First-principles data

r2SCAN run on La₆Ru₂Au (C2/m) finished: plasma energy = 2.98 eV, √⟨v_F²⟩ = 3.25 ×10⁵ m/s, interconnect figure of merit ρλ = 19.3 ×10⁻¹⁶ Ω m², lowest free-carrier plasma energy = 2.85 eV, Drude plasma energy (maximum over directions) = 3.08 eV, resistivity scaling figure of merit ρλ for the best axis = 18.9 ×10⁻¹⁶ Ω m²
r²SCAN+U run on CeAl₂AmO₆ (Imm2) finished: plasma energy = 0.50 eV, √⟨v_F²⟩ = 0.64 ×10⁵ m/s, interconnect figure of merit ρλ = 152 ×10⁻¹⁶ Ω m², lowest free-carrier plasma energy = 0.37 eV, Drude plasma energy (maximum over directions) = 0.65 eV, resistivity scaling figure of merit ρλ for the best axis = 96.4 ×10⁻¹⁶ Ω m²
r2SCAN run on LaYAuZn (F-43m) finished: plasma energy = 4.44 eV, √⟨v_F²⟩ = 5.61 ×10⁵ m/s, interconnect figure of merit ρλ = 14.6 ×10⁻¹⁶ Ω m²
r2SCAN run on LaMgTl (P-62m) finished: plasma energy = 0.73 eV, √⟨v_F²⟩ = 2.97 ×10⁵ m/s, interconnect figure of merit ρλ = 298 ×10⁻¹⁶ Ω m², lowest free-carrier plasma energy = 0.52 eV, Drude plasma energy (maximum over directions) = 1.02 eV, resistivity scaling figure of merit ρλ for the best axis = 167 ×10⁻¹⁶ Ω m²
r2SCAN run on BaAu₆Zn₁₂ (R-3m) finished: plasma energy = 4.65 eV, √⟨v_F²⟩ = 7.47 ×10⁵ m/s, interconnect figure of merit ρλ = 18.0 ×10⁻¹⁶ Ω m², lowest free-carrier plasma energy = 4.52 eV, Drude plasma energy (maximum over directions) = 4.71 eV, resistivity scaling figure of merit ρλ for the best axis = 17.6 ×10⁻¹⁶ Ω m²
r²SCAN+rVV10 run on HfPSe (P4/nmm) finished: plasma energy = 4.82 eV, √⟨v_F²⟩ = 8.37 ×10⁵ m/s, interconnect figure of merit ρλ = 19.1 ×10⁻¹⁶ Ω m², lowest free-carrier plasma energy = 1.48 eV, Drude plasma energy (maximum over directions) = 5.81 eV, resistivity scaling figure of merit ρλ for the best axis = 13.2 ×10⁻¹⁶ Ω m²
r2SCAN run on Ti₃V₃Au₂ (Pmm2) finished: plasma energy = 2.54 eV, √⟨v_F²⟩ = 2.31 ×10⁵ m/s, interconnect figure of merit ρλ = 19.5 ×10⁻¹⁶ Ω m², lowest free-carrier plasma energy = 2.01 eV, Drude plasma energy (maximum over directions) = 2.90 eV, resistivity scaling figure of merit ρλ for the best axis = 15.2 ×10⁻¹⁶ Ω m²
r2SCAN run on Ba₆NiAu₃ (P2₁/c) finished: plasma energy = 1.81 eV, √⟨v_F²⟩ = 2.82 ×10⁵ m/s, interconnect figure of merit ρλ = 44.9 ×10⁻¹⁶ Ω m², lowest free-carrier plasma energy = 1.55 eV, Drude plasma energy (maximum over directions) = 2.11 eV, resistivity scaling figure of merit ρλ for the best axis = 35.5 ×10⁻¹⁶ Ω m²